Q: What does r²SCAN give for La2PtN2 (space group Fmmm)?
A: The D(E) averaged from about 0.4 eV below to about 0.4 eV above EF is 0.160 states/eV per atom, the arithmetic mean of the Voigt and Reuss shear moduli is 56.93 GPa, the Young's modulus E in the Hill approximation is 148.7 GPa, the Poisson's ratio (Voigt–Reuss–Hill average) is 0.306, the longitudinal wave speed cL in a polycrystal is 4.673 km s⁻¹ and the polycrystalline transverse sound velocity is 2.471 km s⁻¹.